First-principles data

| compound | theory | rms displacement of Y along the a axis at 298 K [Å] | r.m.s. amplitude of vibration of yttrium parallel to the b axis at 298 K [Å] | rms thermal displacement of Y atoms parallel to c at 298 K [Å] | rms displacement of Ti along the a axis at 298 K [Å] | r.m.s. amplitude of vibration of titanium parallel to the b axis at 298 K [Å] | rms thermal displacement of Ti atoms parallel to c at 298 K [Å] |
|---|---|---|---|---|---|---|---|
| orthorhombic YTiO3 | r²SCAN+U | 0.064 | 0.075 | 0.071 | 0.059 | 0.060 | 0.060 |